compound; space group; measured; method; remark; result
LaTiAu2Zn; I-4m2; -; PBEsol+DMFT; -; electronic specific-heat coefficient γ 14.250 mJ/(mol K²)
GeLaNNi₂; Cmcm; -; r²SCAN; -; "energy above the convex hull 45 meV atom⁻¹; cohesive energy E_c 5.13 eV/atom; Fermi-level density of states 0.49 per eV per atom; unrenormalized Sommerfeld coefficient γ_0 5.75 mJ/(mol K²); mass per unit volume 7.80 g/cm^3"
AlCV₂ MAX phase; P6₃/mmc; Sommerfeld coefficient = 9.08 mJ/(mol K²) (MAX phase, low-temperature heat capacity); PBEsol+DMFT; -; electronic specific-heat coefficient γ 7.212 mJ/(mol K²)
delta′-NNb; -; "NNb (cubic B1, Fm-3m): linear thermal expansion coefficient = 10 10⁻⁶/K (273 to 1273 K); NNb (cubic, Fm-3m): linear thermal expansion coefficient = 10.1 10⁻⁶/K (293 to 1273 K); NNb (phase not stated): heat capacity = 38.99 J/(mol K) (298.15 K)"; PET-OMAD-S (machine-learned potential); -; "lowest ω_opt(Γ) (< 0 if imaginary) 185.6 1/cm; mean coefficient of linear thermal expansion at T = 300 K 5.786 10⁻⁶/K; linear thermal expansion coefficient perpendicular to the c axis at 300 K 8.799 10⁻⁶/K; linear thermal expansion coefficient parallel to the c axis at 300 K -0.240 10⁻⁶/K; Grüneisen coefficient at a temperature of 300 K 1.721; Cp (300 K) 37.70 J/(mol K)"
Mg2HfZr4; Cmmm; -; r²SCAN; -; "energy above the convex hull 99 meV atom⁻¹; cohesive energy E_c 4.58 eV/atom; Fermi-level density of states 1.00 per eV per atom; unrenormalized Sommerfeld coefficient γ_0 16.59 mJ/(mol K²); mass per unit volume 5.97 g/cm^3; formation energy with SOC 0.071 eV/atom"
Rh2PdSn4; C2/m; -; r²SCAN; -; "energy above the convex hull 59 meV atom⁻¹; cohesive energy E_c 4.41 eV/atom; Fermi-level density of states 0.32 per eV per atom; unrenormalized Sommerfeld coefficient γ_0 5.32 mJ/(mol K²); mass per unit volume 9.17 g/cm^3; formation energy with SOC -0.403 eV/atom"
amorphous C₆₅Si₁₇N₁₁H₇ (ρ = 2.891 g/cm³); -; -; r2SCAN+rVV10; "a learned potential made the glass; the alloy has partly unmixed"; "phonon entropy S_ph (T = 300 K) 0.779 k_B per atom; ZPE 155 meV atom⁻¹"
Gd7YO12; I212121; -; r²SCAN; -; "entropy of lattice vibrations at 50 K 34 J/(mol K); entropy of lattice vibrations at 100 K 120 J/(mol K); entropy of lattice vibrations at 200 K 306 J/(mol K); entropy of lattice vibrations at 298 K 458 J/(mol K); entropy of lattice vibrations at 600 K 774 J/(mol K); entropy of lattice vibrations at 1000 K 1020 J/(mol K)"